crystal; symmetry; method; result
Li7Ba2Au; R-3m, #166; r²SCAN+rVV10; conventional cell volume (hexagonal axes, 60 atoms) 1685 Å³
MgGeSe2; P-3m1, #164; PBEsol; "conventional cell volume (4 atoms) 85.91 Å³; volume per atom 21.48 Å³"
Cd5S4Te; I-4m2, #119; HSE06; "conventional cell volume 545.3 Å³; number of formula units Z 2; volume per atom 27.26 Å³"
CaGeAs2; I-42d, #122; r2SCAN; "conventional cell volume 410.7 Å³; number of atoms in the cell 16"